r²SCAN run on Cu2FeAlSe4 [I-42m] finished: maximum on-site magnetic moment = 3.54 Bohr magnetons, magnetisation μ_0M = 0.00 T, energetic preference for ferromagnetism over the lowest-lying alternative ordering = -78 meV per magnetic atom
r²SCAN run on Sr2InRuO6 [P2_1/c] finished: maximum on-site magnetic moment = 1.59 Bohr magnetons, magnetisation μ_0M = 0.00 T, energetic preference for ferromagnetism over the lowest-lying alternative ordering = -15 meV per magnetic atom